TiAl3-type Pd3In was studied in DFT-r2SCAN, where its stiffness matrix element C11 equals 208 GPa, its stiffness matrix element C12 equals 122 GPa, its stiffness matrix element C13 equals 149 GPa, its stiffness matrix element C33 equals 190 GPa, its stiffness matrix element C44 equals 79.2 GPa and its stiffness matrix element C66 equals 53.6 GPa.
LaScGa (P4/nmm) was studied in DFT-r2SCAN, where its stiffness matrix element C11 equals 93.5 GPa, its stiffness matrix element C12 equals 18.5 GPa, its stiffness matrix element C13 equals 47.1 GPa, its stiffness matrix element C33 equals 73.5 GPa, its stiffness matrix element C44 equals 14.9 GPa and its stiffness matrix element C66 equals 44.2 GPa.
La4Rh7Bi6 (Im-3m) was studied in DFT-r2SCAN, where its stiffness matrix element C11 equals 152 GPa, its stiffness matrix element C12 equals 80.3 GPa and its stiffness matrix element C44 equals 46.4 GPa.
YGa2Bi (P4/mmm) was studied in DFT-r2SCAN, where its stiffness matrix element C11 equals 95.0 GPa, its stiffness matrix element C12 equals 50.8 GPa, its stiffness matrix element C13 equals 43.7 GPa, its stiffness matrix element C33 equals 96.6 GPa, its stiffness matrix element C44 equals 39.7 GPa and its stiffness matrix element C66 equals 26.8 GPa.
Ag5Sn (C2/m) was studied in DFT-r2SCAN, where its stiffness matrix element C11 equals 137 GPa, its stiffness matrix element C12 equals 79.5 GPa, its stiffness matrix element C13 equals 67.7 GPa, its stiffness matrix element C22 equals 137 GPa, its stiffness matrix element C23 equals 66.6 GPa and its stiffness matrix element C33 equals 146 GPa.
Within r²SCAN+rVV10, C28H24CoN4O10 (P-1) is found to have a stiffness matrix element C11 of 26.7 GPa, a stiffness matrix element C12 of 11.1 GPa, a stiffness matrix element C13 of 27.0 GPa, a stiffness matrix element C22 of 27.7 GPa, a stiffness matrix element C23 of 18.2 GPa and a stiffness matrix element C33 of 72.3 GPa.
VOBr2 (Immm) was studied in r²SCAN+U+rVV10, where its stiffness matrix element C11 equals 386 GPa, its stiffness matrix element C12 equals 10.7 GPa, its stiffness matrix element C13 equals 8.0 GPa, its stiffness matrix element C22 equals 91.3 GPa, its stiffness matrix element C23 equals 17.7 GPa and its stiffness matrix element C33 equals 30.0 GPa.
SrAg2SiSe3S (P1) was studied in r²SCAN+rVV10, where its stiffness matrix element C45 equals 3.1 GPa, its stiffness matrix element C46 equals -1.2 GPa and its stiffness matrix element C56 equals 0.6 GPa.
Within r²SCAN+rVV10, PtPS4 (P-1) is found to have a stiffness matrix element C11 of 30.7 GPa, a stiffness matrix element C12 of 16.1 GPa, a stiffness matrix element C13 of 14.7 GPa, a stiffness matrix element C22 of 22.8 GPa, a stiffness matrix element C23 of 14.0 GPa and a stiffness matrix element C33 of 23.5 GPa.
Y2RhSi3 (Fmmm) was studied in DFT-r2SCAN, where its stiffness matrix element C11 equals 159 GPa, its stiffness matrix element C12 equals 43.7 GPa, its stiffness matrix element C13 equals 50.7 GPa, its stiffness matrix element C22 equals 273 GPa, its stiffness matrix element C23 equals 89.9 GPa and its stiffness matrix element C33 equals 263 GPa.
Na3B6O10Cl (P2_12_12_1) was studied in DFT-r2SCAN, where its stiffness matrix element C44 equals 26.8 GPa, its stiffness matrix element C55 equals 31.6 GPa and its stiffness matrix element C66 equals 37.4 GPa.
Ag3MnPd3O8 (C2/m) was studied in DFT-r2SCAN, where its stiffness matrix element C44 equals 9.4 GPa, its stiffness matrix element C55 equals 9.1 GPa, its stiffness matrix element C66 equals 36.5 GPa, its stiffness matrix element C15 equals -13.6 GPa, its stiffness matrix element C25 equals -11.3 GPa and its stiffness matrix element C35 equals -32.3 GPa.
Within DFT-r2SCAN, Tb2ReC2 (Pnma) is found to have a stiffness matrix element C11 of 245 GPa, a stiffness matrix element C12 of 59.1 GPa, a stiffness matrix element C13 of 82.3 GPa, a stiffness matrix element C22 of 292 GPa, a stiffness matrix element C23 of 66.5 GPa and a stiffness matrix element C33 of 219 GPa.
Within DFT-r2SCAN, LaFe4Ga8 (I4/mmm) is found to have a stiffness matrix element C11 of 189 GPa, a stiffness matrix element C12 of 66.9 GPa, a stiffness matrix element C13 of 42.8 GPa, a stiffness matrix element C33 of 205 GPa, a stiffness matrix element C44 of 52.4 GPa and a stiffness matrix element C66 of 52.3 GPa.
Within DFT-r2SCAN, Ni3Al4 (Ia-3d) is found to have a stiffness matrix element C11 of 279 GPa, a stiffness matrix element C12 of 92.2 GPa and a stiffness matrix element C44 of 106 GPa.
Within r²SCAN+U, FeIn3Ti2O10 (P2_1) is found to have a stiffness matrix element C46 of -1.9 GPa.